Computed values

- AuO4Sb (C2/c): PBEsol softest optical mode frequency at q = 0 (negative if unstable) 88.29 1/cm, mean clamped-ion dielectric constant 4.743, mode-averaged Grüneisen parameter at T = 300 K 0.332, isobaric heat capacity at 300 K 112.32 J/(mol K), S(298.15 K) 124.74 J/(mol K), mean long-wavelength refractive index 2.178
- PtSiTi (P6_3mc): r²SCAN softest optical mode frequency at q = 0 (negative if unstable) 92.59 1/cm, orientation-averaged linear thermal expansion coefficient αL(300 K) 7.405 ×10⁻⁶ K⁻¹, mode-averaged Grüneisen parameter at T = 300 K 1.534, isobaric heat capacity at 300 K 68.46 J/(mol K), S(298.15 K) 85.92 J/(mol K)
- PdSi (P4/nmm): PBEsol softest optical mode frequency at q = 0 (negative if unstable) 135.9 1/cm, orientation-averaged linear thermal expansion coefficient αL(300 K) 10.70 ×10⁻⁶ K⁻¹, CTE perpendicular to c at 300 K 9.932 ×10⁻⁶ K⁻¹, linear thermal expansion coefficient parallel to the c axis at 300 K 12.22 ×10⁻⁶ K⁻¹, mode-averaged Grüneisen parameter at T = 300 K 2.036, isobaric heat capacity at 300 K 46.70 J/(mol K) [observed: PdSi (Pnma): linear thermal expansion coefficient = 16 10⁻⁶/K]
- Ge3O8Si (P2/m): PBEsol softest optical mode frequency at q = 0 (negative if unstable) 164.6 1/cm, orientation-averaged linear thermal expansion coefficient αL(300 K) 5.215 ×10⁻⁶ K⁻¹, mode-averaged Grüneisen parameter at T = 300 K 1.220, isobaric heat capacity at 300 K 200.4 J/(mol K), S(298.15 K) 156.6 J/(mol K)